Calculated properties

Compound  Symmetry  Case  Method  Remark  Calculated band gap [eV]
α-CoI2  P-3m1  -  GW (G0W0 from r²SCAN)  -  2.20
Ta3In  P4/mmm  under biaxial strain of +2.4% in the (100) plane  HISS+SOC  -  0.00
MgMo2Ir3  P4/mmm  -  r²SCAN  -  0.00
WV2S4Se2  P-6m2  -  HSE06+D3(BJ)  -  0.00
alpha-NaOH  -  -  HSE06  -  4.92
Bi15Po2O16Cl15  P4mm  -  G0W0 with spin-orbit coupling  -  1.64
Ga2STe2  Imm2  -  DSH  -  2.65
RbTlCuAuI4  C2  +1% uniaxial strain along [100]  HSE06  doubtful: the k-points may have missed a band edge, or a crossing of bands  3.77
Al2PAs  P-4m2  -  HSE06  -  1.91
K2I2BrCl  P1  -  MGGAC  -  2.83
Cs2PaI4Cl2  C2/m  -  HSE06  -  3.23
HfRhNiCu  Pmmm  -  HSEsol  -  0.00
FrPd2O3  R-3m  -  HSE06  -  1.91
BaLi4As2  R-3m  lattice parameters set to BaLi4Sb2 values  HSEsol  -  1.35
Al2BiSb  I-42d  -  r²SCAN  -  1.01
Mg4HgSe5  P3m1  -  r²SCAN+rVV10  -  1.04
Rh2Pt  I4/mmm  (100) face, slab thickness = 8.1 Å  LDA  -  0.00
Re2O7  P212121  -  HSE06  it relaxed far from the starting structure  4.39
Ti3Pd  Cmcm  -  PBEsol  -  0.00
Mn2B2Ga  Cmmm  -  r²SCAN-L  -  0.00
SrLaCuAlO5  Pbcm  -  r²SCAN+U  -  1.32
Ac2AsH3  C2/m  -  HSE06  -  1.77
C14H12CdN8S2  P-1  -  r²SCAN+rVV10  -  2.07
Sc7Co2Se2  Imm2  (010) face, slab thickness = 20.7 Å  HSE06  -  0.00